First-principles data

MnFeGa in P63/mmc, #194; DFT-r2SCAN; formation energy -0.10 eV per atom
AgSc2InTe4 in Cmcm, #63; r2SCAN+rVV10; formation energy -0.90 eV per atom
In8As7P in F-43m; DFT-HSE06; formation energy -0.34 eV per atom
Si in Pbam, #55; r2SCAN+rVV10; formation energy 0.04 eV per atom
Ca2CuSnGeAs in P63mc, #186; DFT-r2SCAN; formation energy -0.74 eV per atom
ScVGe in I4/mmm, no spin; r2SCAN+rVV10; formation energy -0.66 eV per atom
MnNiSi2 in Cm, #8; DFT-r2SCAN; formation energy -0.31 eV per atom
Na6(BO4)(BO3) in P21; DFT-HSE06; formation energy -1.84 eV per atom
SrAl2S4 in Cccm, #66; DFT-PBEsol; formation energy -1.49 eV per atom
Zr10ZnCdPb6 in P-31m, #162; DFT-PBEsol; formation energy -0.40 eV per atom
RuCu3Al3 in R3m; r2SCAN+rVV10 (remark: doubtful: it includes the strain energy of another functional's geometry); formation energy -0.14 eV per atom
Ni3Pt12Al in P4/mmm; DFT-r2SCAN; formation energy -0.24 eV per atom
Sr2ScZn3Sn4 in P-4m2, #115; DFT-r2SCAN; formation energy -0.48 eV per atom
half-Heusler TiPtGe in F-43m, #216; DFT-HSE06; formation energy -1.02 eV per atom
YAlB2O6 in C2/c, #15; DFT-r2SCAN; formation energy -3.13 eV per atom
Ti12Ga3Ge in Pmmm, #47; DFT-r2SCAN; formation energy -0.36 eV per atom
C5H3Cl2HgI2P in C2/c, #15; rVV10; formation energy -0.17 eV per atom
Li4Ba3P4 in Immm, #71; DFT-r2SCAN; formation energy -1.06 eV per atom
MoNiAs in P-62m, #189; DFT-r2SCAN; formation energy -0.20 eV per atom
La4MgMo2O12 in P-1, #2; r2SCAN+U; formation energy -3.12 eV per atom
TaCoCuAl in F-43m, #216; mBEEF; formation energy -0.31 eV per atom
V3PdC in C2/m; DFT-r2SCAN; formation energy -0.34 eV per atom
Fe2Rh5Ir5 in P-1, #2; DFT-r2SCAN; formation energy -0.07 eV per atom
Mo2CoPt in Pmm2; DFT-r2SCAN; formation energy -0.09 eV per atom